Computed values

UTe2I2 (C2/m) by r2SCAN+rVV10 → electron mass within layers 11 m_e, electron density of states mass 8.6 m_e, effective density of conduction states at 300 K 6.3e+20 per cm³, distance to the next conduction band of its spin 0.00 eV, hole mass 8.1 m_e, hole mass within layers 9.3 m_e
Tl2HAsO4 (No. 1) by r²SCAN → electron mass within layers 0.47 m_e, electron density of states mass 0.71 m_e, effective density of conduction states at 300 K 1.5e+19 per cm³, distance to the next conduction band 2.00 eV, hole mass 0.92 m_e, hole mass within layers 1.2 m_e
C10H8CuN10 (P21/c) by r2SCAN+rVV10 → electron mass within layers 17 m_e, electron density of states mass 12 m_e, effective density of conduction states at 300 K 1e+21 per cm³, distance to the next conduction band of its spin 0.00 eV, distance to the conduction bottom of the other spin 2.93 eV, hole mass 6.8 m_e
Pb2SnS2Cl2 (No. 12) by r2SCAN+rVV10 → electron mass within layers 0.45 m_e, electron density of states mass 0.90 m_e, effective density of conduction states at 300 K 2.2e+19 per cm³, distance to the next conduction band 0.50 eV, hole mass 0.88 m_e, hole mass within layers 0.98 m_e